First-principles data

| Compound | Space group | Functional | Result |
|---|---|---|---|
| Sr2ZnSn2OS6 | P-421m | r2SCAN | cell volume V 600.5 Å³; number of formula units Z 2 |
| zinc blende ZnO | - | PBE | cell volume 99.60 Å³; number of formula units Z 4; volume per atom 12.45 Å³ |
| Ba2La3As2S3 | I4/mmm | r2SCAN | cell volume V 601.4 Å³; number of formula units Z 2; volume per atom 30.07 Å³ |
| BaNiH3 | Pm-3m | r2SCAN | cell volume V 56.35 Å³; number of formula units Z 1 |